- amorphous 68.8SiO2-27.1MgO-4.2La2O3 (mol%): r²SCAN+rVV10 (remark: a learned potential made the glass; this method failed its lab check; its conductivities tend to be low) Allen-Feldman thermal conductivity (600 K) 1.04 W/(m K)
- monoclinic YSe2 [P21/c]: HSE06 with spin–orbit coupling undoped Seebeck coefficient (300 K) 481 μV/K, undoped Seebeck coefficient (600 K) 291 μV/K, undoped Seebeck coefficient (900 K) 224 μV/K
- Zn0.125Mg0.875TiO3 [R-3], random solid solution: HSE06 hybrid DFT calculated band gap 5.16 eV
- MgZnSeS [P3m1]: HSE06 hybrid DFT electronic permittivity 4.73, refractive index 2.17, birefringence 0.010, reflectance below the gap 0.137, electronic polarisability 12.0 Å³ per formula unit